DFT results

Q: What does r2SCAN+rVV10 give for triclinic C$_{12}$H$_{10}$Br$_{4}$Hg$_{2}$N$_{4}$ (P$\bar{1}$)?
A: The formation energy per atom is -0.05 eV/atom.

Task: estimate the SOGGA result for rhombohedral Na$_{2}$YAgI$_{6}$ (R3).
Answer: formation energy per atom -1.23 eV/atom

Task: estimate the r2SCAN meta-GGA result for tetragonal LaV$_{4}$Fe$_{8}$ (I4/mmm).
Answer: formation energy per atom 0.02 eV/atom

Task: estimate the optB86b-vdW result for L21 Rh$_{2}$CuSn.
Answer: formation energy per atom -0.34 eV/atom

Task: estimate the HSE06 hybrid DFT result for tetragonal Nb$_{3}$Mo$_{5}$ (P$\bar{4}$m2) (remark: doubtful: it includes the strain energy of another functional's geometry).
Answer: formation energy per atom -0.10 eV/atom

Task: estimate the r2SCAN meta-GGA result for Ba5InGe2 (I4/mcm).
Answer: formation energy per atom -0.59 eV/atom

Q: What does r2SCAN meta-GGA give for NbMoN (I41md)?
A: The formation energy per atom is -0.69 eV/atom.

Task: estimate the MS2 result for chalcopyrite CuFeS$_{2}$.
Answer: formation energy per atom -0.31 eV/atom
As measured, it has a formation enthalpy of -194.9 kJ/mol (chalcopyrite, 298.15 K).